DFT results

* Zr4Fe4Si7 (space group I4/mmm, #139): DFT-r2SCAN resistivity–mean free path product along the worst axis 54.8 ×10⁻¹⁶ Ω m²
* MgRuIr6 (space group P4/mmm): DFT-r2SCAN resistivity–mean free path product along the worst axis 14.1 ×10⁻¹⁶ Ω m²
* Pt2CuZn6 (space group C2/m): DFT-r2SCAN resistivity–mean free path product along the worst axis 13.3 ×10⁻¹⁶ Ω m²
* Sr3Pd3Au (space group C2/m, #12): DFT-r2SCAN resistivity–mean free path product along the worst axis 55.6 ×10⁻¹⁶ Ω m²
* CrAm6Si2S14 (space group P3, #143): DFT-r2SCAN resistivity–mean free path product along the worst axis 418 ×10⁻¹⁶ Ω m², transport spin polarization Pt 100 %
* Pd7Te4 (space group P21212, #18): DFT-r2SCAN resistivity–mean free path product along the worst axis 32.6 ×10⁻¹⁶ Ω m²
* scandium monotelluride (ScTe) (space group P-6m2, #187): r2SCAN+rVV10 resistivity–mean free path product along the worst axis 41.6 ×10⁻¹⁶ Ω m², transport spin polarization Pt -5 %
* LaCo2GaN (space group Cmcm, #63): DFT-r2SCAN resistivity–mean free path product along the worst axis 60.1 ×10⁻¹⁶ Ω m²
* CaZr2Zn3 (space group P4/mmm, #123): DFT-r2SCAN resistivity–mean free path product along the worst axis 56.3 ×10⁻¹⁶ Ω m²
* Ta5VRu6 (space group Immm): DFT-r2SCAN resistivity–mean free path product along the worst axis 24.8 ×10⁻¹⁶ Ω m²
* Sc3Ir2In (space group P4/mmm, #123): DFT-r2SCAN resistivity–mean free path product along the worst axis 25.9 ×10⁻¹⁶ Ω m²
* Y4Pd15Sn (space group P4/mmm, #123): DFT-r2SCAN resistivity–mean free path product along the worst axis 39.7 ×10⁻¹⁶ Ω m²
* Mg2Rh4Si3 (space group Cmce): DFT-r2SCAN resistivity–mean free path product along the worst axis 26.9 ×10⁻¹⁶ Ω m²
* Y6SiAs2Se3 (space group C2/m, #12): DFT-r2SCAN resistivity–mean free path product along the worst axis 25.3 ×10⁻¹⁶ Ω m²
* La2PdAl2 (space group C2/m, #12): DFT-r2SCAN resistivity–mean free path product along the worst axis 32.2 ×10⁻¹⁶ Ω m²
* AgAuZn6 (space group R-3, #148): DFT-r2SCAN resistivity–mean free path product along the worst axis 12.1 ×10⁻¹⁶ Ω m²
* CeIrSi3 (space group I4mm, #107): DFT-r2SCAN resistivity–mean free path product along the worst axis 38.4 ×10⁻¹⁶ Ω m²
* Ca2PdP (space group P21/m): DFT-r2SCAN resistivity–mean free path product along the worst axis 73.6 ×10⁻¹⁶ Ω m²
* Ag6ZnAl (space group P-6m2): DFT-r2SCAN resistivity–mean free path product along the worst axis 12.8 ×10⁻¹⁶ Ω m²
* BaRhGe (space group P4/nmm, #129): r2SCAN+rVV10 resistivity–mean free path product along the worst axis 69.8 ×10⁻¹⁶ Ω m², transport spin polarization Pt -16 %
* Sr3Pt3Ga8 (space group Immm, #71): DFT-r2SCAN resistivity–mean free path product along the worst axis 34.1 ×10⁻¹⁶ Ω m²
* Sr10Si6F (space group I-42m, #121): DFT-r2SCAN resistivity–mean free path product along the worst axis 531 ×10⁻¹⁶ Ω m², transport spin polarization Pt -39 %
* CoAlIrO6 (space group P-31c, #163): r2SCAN+U resistivity–mean free path product along the worst axis 139 ×10⁻¹⁶ Ω m²
* Li5HgCd4 (space group P4/mmm, #123): DFT-r2SCAN resistivity–mean free path product along the worst axis 10.9 ×10⁻¹⁶ Ω m²